Po3Se4S2 (P1, No. 1) by r²SCAN+D3(BJ) -> volume of the unit cell 257.8 Å³, number of formula units Z 1, volume per atom 28.64 Å³
Ba4BiTeSBr (I-4m2) by r²SCAN0 -> unit cell volume (16 atoms) 649.3 Å³, volume per atom 40.58 Å³
open-framework Si (Si24) by r²SCAN -> volume of the conventional unit cell (24 atoms) 519.6 Å³
Zr3Te2S2Se2 (Cm, No. 8) by rVV10 -> cell volume (18 atoms) 487.8 Å³
YPO2S (P3m1, No. 156) by DFT-LDA -> cell volume (5 atoms) 71.78 Å³
CaFe2O4 (P-1) by r²SCAN+U -> unit cell volume (Z = 2) 170.7 Å³
Hf2NbN3 (P-3m1, No. 164) by SevenNet-l3i5 (machine-learned potential) -> cell volume V 69.24 Å³, number of atoms in the cell 6
HgReCl6 (R-3, No. 148) by r²SCAN+rVV10 -> unit cell volume (hexagonal axes) 560.6 Å³, number of formula units Z 3
K6Ni5Mn6O23 (P-1) by r²SCAN+U -> unit cell volume (Z = 2) 1010 Å³
ordered PbSe0.375Te0.625 (P2/m, No. 10) by r²SCAN -> cell volume 525.6 Å³, number of atoms in the cell 16
In2TeSe2 (I41md, No. 109) by r²SCAN+rVV10 -> volume of the conventional unit cell 678.0 Å³, number of atoms in the cell 20
ZnPbSi (P63/mmc, No. 194) by MACE-MPA-0 (machine-learned potential) -> cell volume V (6 atoms) 133.5 Å³
chalcopyrite CuBS2 by rev-vdW-DF2 -> unit cell volume (16 atoms) 227.1 Å³, volume per atom 14.19 Å³
TlBiSe2 (R-3m) by SevenNet-l3i5 (machine-learned potential) -> volume of the conventional unit cell (hexagonal axes) 369.8 Å³, number of atoms in the cell 12
CaAl12O19 (P63mc, No. 186) by r²SCAN -> cell volume V 585.6 Å³, number of formula units Z 2
Mn2SnCl6 (Pnnm, No. 58) by r²SCAN+U -> cell volume (Z = 2) 453.8 Å³
BaSiBi (Cmcm, No. 63) by r²SCAN -> volume of the unit cell (12 atoms) 403.4 Å³
ZrO2 (Pbcn, No. 60) by PET-OMat-S (machine-learned potential) -> unit cell volume (12 atoms) 152.9 Å³
ordered CdS0.75Se0.25 (P3m1, No. 156) by Stillinger-Weber (force field) -> cell volume (8 atoms) 204.2 Å³
Pb2Ge (Fm-3m, No. 225) by GGA-PBEsol -> unit cell volume 354.7 Å³, number of atoms in the cell 12
LiPdH (P4/mmm, No. 123) by r²SCAN -> conventional cell volume (Z = 1) 30.27 Å³
LaZnPO (P4/nmm, No. 129) by r²SCAN+rVV10 -> conventional cell volume 143.0 Å³, number of atoms in the cell 8
Zr3Ni4Bi4 (I-42m, No. 121) by r²SCAN -> unit cell volume 470.8 Å³, number of formula units Z 2
LiCu2I3 (P3m1, No. 156) by r²SCAN+rVV10 -> unit cell volume (6 atoms) 168.7 Å³, volume per atom 28.12 Å³
L12 CrPt3 (Pm-3m) by SevenNet-l3i5 (machine-learned potential) -> volume of the conventional unit cell (Z = 1) 60.27 Å³
Li5Al3B2Te10 (I-42d, No. 122) by B3LYP -> cell volume V 2276 Å³, number of formula units Z 4
RbMoNS2 (Cmcm) by r²SCAN+rVV10 -> conventional cell volume (Z = 4) 496.2 Å³, volume per atom 24.81 Å³
Ti2NiAl (P4/mmm, No. 123) by r²SCAN -> unit cell volume (4 atoms) 58.92 Å³, volume per atom 14.73 Å³
Sb2B2P3As (P3m1, No. 156) by OFR2 -> unit cell volume 144.6 Å³, number of atoms in the cell 8
cubic AlP by GGA-PBE -> conventional cell volume 166.9 Å³, number of formula units Z 4
NiAl2 (I4/mcm, No. 140) by r²SCAN -> unit cell volume (Z = 4) 163.1 Å³
Sc8Te (P-62m, No. 189) by r²SCAN+rVV10 -> unit cell volume (9 atoms) 217.8 Å³